Computed values

Calculations on Sc2O6S (C222, orthorhombic) with PBE0 yield a unit cell volume of 264.1 Å³ and a number of atoms in the cell of 18.